DFT results

Task: estimate the r²SCAN with HSE06 band edges result for the H interstitial (H_i) in YCuS2 (Pnma, No. 62).
Answer: zero-phonon line for electron capture in charge state 0 1.46 eV, Franck–Condon shift for electron capture at charge 0 0.44 eV, mean phonon energy ħω for electron capture at q = 0 68 meV, classical barrier for nonradiative electron capture in the 0 charge state 0.59 eV, emission maximum assuming radiative electron capture by a center of charge 0 1.02 eV and FWHM at room temperature of the luminescence from electron capture by a centre of charge 0 0.44 eV

Q: What does r²SCAN with HSE06 band edges give for an O-site vacancy (V_O) in TiSn2O4 (P4_2/mbc, No. 135) (8g (0.34, 0.84, 0.25)) (remark: further charges may be stable)?
A: The zero-phonon line for electron capture in charge state +2 is 1.22 eV, the Franck–Condon shift for electron capture at charge +2 is 0.43 eV, the mean phonon energy ħω for electron capture at q = +2 is 48 meV, the lower-bound estimate of the Huang–Rhys parameter S for electron trapping in charge state +2 is 8.9, the classical barrier for nonradiative electron capture in the +2 charge state is 0.37 eV and the emission maximum assuming radiative electron capture by a center of charge +2 is 0.79 eV.